DFT results

With r2SCAN, we obtain for cubic Laves phase Mo2Zr(111) surface (Zr termination above Mo) a workfunction of 3.41 eV.
Calculations on CoH6Sm [R-3m, no. 166] with r2SCAN yield an average Bader charge of Sm of 2.03 e, an average Bader charge of Co of 0.31 e and an average Bader charge of H of -0.39 e.